formula; space group; functional; remark; result; measured
CsFeMoF6; #74; r2SCAN+U; -; Curie Weiss temperature -69 K; -
Gd3CI3; #11; r2SCAN+rVV10; -; Curie Weiss temperature -71 K; -
α-Co2P2O7; P21/c; r2SCAN+U; -; Curie Weiss temperature 0.099 K; -
TiCoPtCu; #47; r2SCAN meta-GGA; The state that began with all its spins parallel has lost its moments, and lies 12 meV per spin above this order in r2SCAN, which is far less than parallel spins do in the model. So its spins don't follow the model, and none of these values can be relied on; "Curie Weiss temperature -202 K; magnon bandwidth 139 meV; fastest magnon speed 69 km/s"; -
RbCr3O8; #12; r2SCAN+U; -; Curie Weiss temperature -12 K; -
C4H13N3NiO6V2; #2; r2SCAN+rVV10; -; Curie Weiss temperature 6.7 K; -
GdPS; #62; r2SCAN meta-GGA; -; Curie Weiss temperature -21 K; -
GdCrTeO6; P-31c; r2SCAN+U; -; Curie Weiss temperature -7.8 K; -
NaFe3(SO4)2(OH)6; C2; r2SCAN+U; -; Curie Weiss temperature -443 K; NaFe3(SO4)2(OH)6 (jarosite, R-3m): Curie-Weiss temperature = -825 K (DC magnetic susceptibility)
SrRuSbO6; #149; r2SCAN meta-GGA; -; Curie Weiss temperature -146 K; -
RbNiIrCl6; #149; r2SCAN+U+rVV10; -; Curie Weiss temperature 0.48 K; -
WTeCl9; #2; r2SCAN+U+rVV10; -; Curie Weiss temperature 12 K; -
RbWCl6; C2/c; r2SCAN+U+rVV10; -; Curie Weiss temperature -1.6 K; -
Ca2NiN2; #139; r2SCAN meta-GGA; -; Curie Weiss temperature -315 K; -
ZnCrP2O7; #2; r2SCAN+U; -; Curie Weiss temperature 0.57 K; -
BaCaCoO4; P21/m; r2SCAN+U; -; Curie Weiss temperature -32 K; -